Computed values

SevenNet-0+D3(BJ) (machine-learned potential) run on antifluorite magnesium silicide, biaxially strained by +1% in the (111) plane finished: lowest optical phonon at the zone centre (negative if imaginary) = 216.4 cm⁻¹
r2SCAN with HSE06 band edges run on HfCu2Te3 (C2/m, No. 12), Te monovacancy, site multiplicity 4, Wyckoff letter i, coordinates 0.42, 0, 0.64 finished: zero phonon line (electron capture at charge +1) = 0.37 eV, relaxation energy (electron capture at charge +1) = 0.79 eV
optB86b-vdW run on YbOBr (P4/nmm), sheet, 1 layer finished: cleavage energy = 0.32 J/m²
r²SCAN run on SnZnCu6 (P-6m2, No. 187), Sn-119 Moessbauer spectrometry finished: isomer shift against CaSnO3 or SnO2 (Sn) = 1.45 mm/s, quadrupole splitting (Sn) = 0.01 mm/s